Simulation summary

Task: estimate the DFT (r2SCAN) result for Ti2InN (P-3m1).
Answer: density 6.47 g/cm³, energy above competing phases 39 meV/atom, cohesive energy 5.31 eV/atom and states at Fermi level 0.55 per eV per atom
Measurements on Ti2InN (P63/mmc) find a density of 6.54 g/cm³ (theoretical density from lattice parameters).

Q: What does r²SCAN+rVV10 give for amorphous Al0.55Ge0.4Si0.05Ox (remark: a learned potential made the glass)?
A: The density is 3.787 g/cm³, the Young's modulus is 105.841 GPa, the mean coordination of the cations is 4.569, the mean bond length is 1.799 Å and the formation energy is -2.538 eV/atom.

Task: estimate the DFT (r2SCAN) result for Ag3PS4 (P-43n).
Answer: density 4.83 g/cm³

Q: What does DFT (r2SCAN) give for Sr6Mn2Fe2O13 (P4/mmm)?
A: The density is 5.38 g/cm³, the energy above competing phases is 14 meV/atom and the cohesive energy is 5.37 eV/atom.

Task: estimate the r²SCAN+rVV10 result for amorphous TaLaHfOx (Ta:La:Hf = 87:7:6) (remark: a learned potential made the glass).
Answer: density 7.672 g/cm³, Young's modulus 89.298 GPa, mean coordination of the cations 5.832, mean bond length 2.019 Å and formation energy -3.118 eV/atom

Q: What does DFT (r2SCAN) give for Ti2AuO (Cmcm)?
A: The density is 9.64 g/cm³.

Q: What does hybrid DFT (HSE06) give for YTeF (P6_3/mmc)?
A: The density is 5.325 g/cm³, the mean distance to the nearest neighbour is 2.708 Å, the lattice constant a is 4.157 Å, the lattice constant c is 19.63 Å and the mean distance from the Te site to its 4 nearest neighbours is 3.032 Å.

Task: estimate the DFT-PBEsol result for Ti2Nb2C3As (P6_3/mmc).
Answer: density 6.84 g/cm³, energy above competing phases 43 meV/atom and states at Fermi level 0.40 per eV per atom

Task: estimate the r²SCAN+rVV10 result for amorphous Ga–Te–Se (19 at.% Ga, 54 at.% Te and 27 at.% Se) (remark: a learned potential made the glass).
Answer: density 5.287 g/cm³, Young's modulus 22.067 GPa, mean coordination 2.687, mean bond length 2.621 Å and formation energy -0.189 eV/atom

Q: What does DFT (r2SCAN) give for Mo2CoAs3 (P6_3/mmc)?
A: The density is 8.62 g/cm³, the energy above competing phases is 27 meV/atom, the cohesive energy is 4.36 eV/atom and the states at Fermi level is 0.37 per eV per atom.

Q: What does r²SCAN+rVV10 give for Tl8BaCaTe6 (I4/m)?
A: The density is 8.01 g/cm³, the energy above competing phases is 1 meV/atom and the cohesive energy is 3.15 eV/atom.

Q: What does DFT (r2SCAN) give for Sr2HfO4 (I4_1/acd)?
A: The density is 6.54 g/cm³.

Q: What does DFT (r2SCAN) give for Ti2GeWN6 (R-3m)?
A: The density is 6.32 g/cm³ and the cohesive energy is 5.57 eV/atom.

Task: estimate the r²SCAN+rVV10 result for amorphous titanium hafnium oxide (Hf/(Ti+Hf) = 0.27) (remark: a learned potential made the glass).
Answer: density 5.50 g/cm³

Task: estimate the DFT (r2SCAN) result for Sr2Ir2Ge (C2/c).
Answer: density 9.17 g/cm³, energy above competing phases -5 meV/atom, cohesive energy 4.90 eV/atom and states at Fermi level 0.21 per eV per atom

Q: What does DFT (r2SCAN) give for amorphous Ni50B35W15 (remark: a learned potential made the glass)?
A: The density is 10.4 g/cm³.

Q: What does DFT (r2SCAN) give for Ni5CuSb2 (R-3m)?
A: The density is 9.742 g/cm³, the mean distance to the nearest neighbour is 2.536 Å, the lattice constant a is 4.163 Å, the lattice constant c is 20.46 Å and the mean distance from the Sb site to its 8 nearest neighbours is 2.553 Å.

Task: estimate the r²SCAN+D4 result for CeMo2O8 (P-3m1).
Answer: density 4.48 g/cm³ and energy above competing phases 33 meV/atom

Task: estimate the r²SCAN+rVV10 result for amorphous Ge–As–Se (25 at.% Ge, 31 at.% As and 44 at.% Se) (remark: a learned potential made the glass).
Answer: density 4.47 g/cm³

Task: estimate the DFT (r2SCAN) result for amorphous Fe57B20Hf13Co10 (remark: a learned potential made the glass).
Answer: density 9.03 g/cm³

Task: estimate the DFT (r2SCAN) result for BaZrSnO5 (R-3m).
Answer: density 6.35 g/cm³, energy above competing phases 66 meV/atom and cohesive energy 6.04 eV/atom

Task: estimate the DFT (r2SCAN) result for amorphous Fe66W15B10C9 (remark: a learned potential made the glass).
Answer: density 9.83 g/cm³

Task: estimate the DFT (r2SCAN) result for Ba3RhZn3 (C2/m).
Answer: density 5.56 g/cm³, energy above competing phases 41 meV/atom, cohesive energy 2.54 eV/atom and states at Fermi level 0.56 per eV per atom

Task: estimate the DFT (r2SCAN) result for CoGa3 (P4_2/mnm).
Answer: density 7.28 g/cm³, energy above competing phases -31 meV/atom, cohesive energy 3.50 eV/atom and states at Fermi level 0.20 per eV per atom